DFT results

Fe3Ni2Rh2 (C2/m, No. 12) by DFT (r2SCAN) → plasma frequency 4.70 eV, rms Fermi velocity 3.78 ×10⁵ m/s, resistivity times mean free path 11.1 ×10⁻¹⁶ Ω m², lowest plasma frequency 4.07 eV, highest plasma frequency 5.25 eV, resistivity times mean free path along best axis 9.28 ×10⁻¹⁶ Ω m²
ZrRhCuGa (F-43m, No. 216) by DFT (r2SCAN) → plasma frequency 4.22 eV, rms Fermi velocity 4.06 ×10⁵ m/s, resistivity times mean free path 11.4 ×10⁻¹⁶ Ω m²
Ca4Pd3Bi8 (P-4m2, No. 115) by r2SCAN+rVV10 → plasma frequency 4.28 eV, rms Fermi velocity 6.14 ×10⁵ m/s, resistivity times mean free path 19.1 ×10⁻¹⁶ Ω m², lowest plasma frequency 1.77 eV, highest plasma frequency 5.09 eV, resistivity times mean free path along best axis 14.0 ×10⁻¹⁶ Ω m²
MnTa4S8 (P6_3/mmc, No. 194) by DFT (r2SCAN) → plasma frequency 2.13 eV, rms Fermi velocity 3.03 ×10⁵ m/s, resistivity times mean free path 34.2 ×10⁻¹⁶ Ω m², lowest plasma frequency 1.28 eV, highest plasma frequency 2.44 eV, resistivity times mean free path along best axis 26.0 ×10⁻¹⁶ Ω m²
Zr10Sn3Sb3 (P-62m, No. 189) by DFT (r2SCAN) → plasma frequency 2.42 eV, rms Fermi velocity 2.98 ×10⁵ m/s, resistivity times mean free path 28.1 ×10⁻¹⁶ Ω m², lowest plasma frequency 1.51 eV, highest plasma frequency 3.62 eV, resistivity times mean free path along best axis 14.6 ×10⁻¹⁶ Ω m²
Tm2AlSi2 (Immm) by DFT (r2SCAN) → plasma frequency 4.28 eV, rms Fermi velocity 5.38 ×10⁵ m/s, resistivity times mean free path 16.2 ×10⁻¹⁶ Ω m², lowest plasma frequency 3.28 eV, highest plasma frequency 5.43 eV, resistivity times mean free path along best axis 10.5 ×10⁻¹⁶ Ω m²
Sc2Zn3Sn3 (Pmmm, No. 47) by DFT (r2SCAN) → plasma frequency 5.33 eV, rms Fermi velocity 7.40 ×10⁵ m/s, resistivity times mean free path 13.8 ×10⁻¹⁶ Ω m², lowest plasma frequency 5.21 eV, highest plasma frequency 5.55 eV, resistivity times mean free path along best axis 12.5 ×10⁻¹⁶ Ω m²
YSc3Ag2 (Pmc2_1, No. 26) by DFT (r2SCAN) → plasma frequency 1.57 eV, rms Fermi velocity 1.90 ×10⁵ m/s, resistivity times mean free path 42.0 ×10⁻¹⁶ Ω m², lowest plasma frequency 1.39 eV, highest plasma frequency 1.76 eV, resistivity times mean free path along best axis 36.2 ×10⁻¹⁶ Ω m²
HfTi2NbC4 (P2/m) by DFT (r2SCAN) → plasma frequency 5.13 eV, rms Fermi velocity 7.10 ×10⁵ m/s, resistivity times mean free path 13.4 ×10⁻¹⁶ Ω m², lowest plasma frequency 5.05 eV, highest plasma frequency 5.24 eV, resistivity times mean free path along best axis 12.9 ×10⁻¹⁶ Ω m²
ordered Sc2AsSe0.5S0.5 (P2/m, No. 10) by DFT (r2SCAN) → plasma frequency 4.61 eV, rms Fermi velocity 6.36 ×10⁵ m/s, resistivity times mean free path 15.3 ×10⁻¹⁶ Ω m², lowest plasma frequency 4.52 eV, highest plasma frequency 4.69 eV, resistivity times mean free path along best axis 14.8 ×10⁻¹⁶ Ω m²
Zr2CoIr (Amm2) by DFT (r2SCAN) → plasma frequency 3.63 eV, rms Fermi velocity 3.61 ×10⁵ m/s, resistivity times mean free path 14.4 ×10⁻¹⁶ Ω m², lowest plasma frequency 2.61 eV, highest plasma frequency 4.09 eV, resistivity times mean free path along best axis 11.4 ×10⁻¹⁶ Ω m²
Hf2Pt9Ge (P4/mmm, No. 123) by DFT (r2SCAN) → plasma frequency 1.80 eV, rms Fermi velocity 2.83 ×10⁵ m/s, resistivity times mean free path 46.1 ×10⁻¹⁶ Ω m², lowest plasma frequency 1.45 eV, highest plasma frequency 1.95 eV, resistivity times mean free path along best axis 40.6 ×10⁻¹⁶ Ω m²